Computed values

monoclinic Ga2V4O9 (C2/c) by r2SCAN+U → density 5.38 g/cm³, energy above competing phases 34 meV/atom